Calculated properties

K2O5P2S in Imm2 by HSE06+BSE -> binding energy of the lowest zero-momentum exciton 2.779 eV, first bright exciton energy E_X 4.363 eV, refractive index at λ = 589 nm from the Bethe–Salpeter equation 1.619
AgBrCl3Ga in P1, +2% strain along [100], no Poisson relaxation by HSE06+BSE -> binding energy of the lowest zero-momentum exciton 1.284 eV, first bright exciton energy E_X 3.458 eV, refractive index at λ = 589 nm from the Bethe–Salpeter equation 1.850
thortveitite-type O7Sc2Si2, +2.4% (001) biaxial strain by HSE06+BSE -> binding energy of the lowest zero-momentum exciton 1.192 eV, first bright exciton energy E_X 5.580 eV, refractive index at λ = 589 nm from the Bethe–Salpeter equation 1.876; vs measured: unstrained O7Sc2Si2 (C2/m): refractive index 1.785 (at 589 nm, middle principal value)
I4MnRb2 in I4/mmm by HSE06+BSE (remark: not the ground state) -> binding energy of the lowest zero-momentum exciton 0.893 eV, first bright exciton energy E_X 3.337 eV, refractive index at λ = 589 nm from the Bethe–Salpeter equation 2.052
HfSiO4 in I41/amd, -0.5% biaxial strain in the (001) plane by HSE06+BSE -> binding energy of the lowest zero-momentum exciton 1.005 eV, first bright exciton energy E_X 6.675 eV, refractive index at λ = 589 nm from the Bethe–Salpeter equation 2.019
AsBaHfO8P in Cm by HSE06+BSE -> binding energy of the lowest zero-momentum exciton 1.602 eV, first bright exciton energy E_X 4.925 eV, refractive index at λ = 589 nm from the Bethe–Salpeter equation 1.807
TaNO in C2/m, -4.5% uniaxial strain along [001] by HSE06+BSE -> binding energy of the lowest zero-momentum exciton 0.283 eV, first bright exciton energy E_X 3.221 eV, refractive index at λ = 589 nm from the Bethe–Salpeter equation 2.788
LiNbO3-type MgO3Ti by HSE06+BSE -> binding energy of the lowest zero-momentum exciton 0.920 eV, first bright exciton energy E_X 4.532 eV, refractive index at λ = 589 nm from the Bethe–Salpeter equation 2.289; vs measured: MgO3Ti (geikielite (hexagonal), R-3): refractive index 2.19 (mean index)
LuAlB2O6 in R-3, +2.4% biaxial strain in the (0001) plane, other dimensions held by HSE06+BSE (remark: doubtful) -> binding energy of the lowest zero-momentum exciton 2.162 eV, first bright exciton energy E_X 5.599 eV, strong optical absorption onset E_onset at 10 μm⁻¹ 6.150 eV, optical reflectivity at a wavelength of 589 nm 9.286 %, real refractive index (589 nm) 1.877
HgRb2Se in Fm-3m, fixed Cs2HgSe cell by evGW0+BSE -> binding energy of the lowest zero-momentum exciton 0.401 eV, first bright exciton energy E_X 2.563 eV
BaMg2O8P2 in P-3, -2% (0001) biaxial strain by HSE06+BSE -> binding energy of the lowest zero-momentum exciton 1.179 eV, first bright exciton energy E_X 5.606 eV, refractive index at λ = 589 nm from the Bethe–Salpeter equation 1.631
InNbO4 in P2/c, +0.5% uniaxial deformation along [010] by G0W0+BSE -> binding energy of the lowest zero-momentum exciton 0.540 eV, first bright exciton energy E_X 4.867 eV, optical reflectivity at a wavelength of 589 nm 15.13 %, real refractive index (589 nm) 2.273